Simulation summary

Compound & Theory & Conduction band offset of the top layer with respect to the bottom layer [eV] \\
\hline
PbO on PbFI & r²SCAN+rVV10 with HSE06 band edges & 2.41 \\
vertical BiOBr/MoSi$_2$N$_4$ heterostructure of monolayers & r²SCAN+rVV10 with HSE06 band edges & -1.310 \\
vertical MoS$_2$/In2Se3-tet heterostructure of monolayers & r²SCAN+rVV10 with HSE06 band edges & -0.177 \\
vertical arsenene/GeH heterostructure of monolayers & r²SCAN+rVV10 with HSE06 band edges & -0.402 \\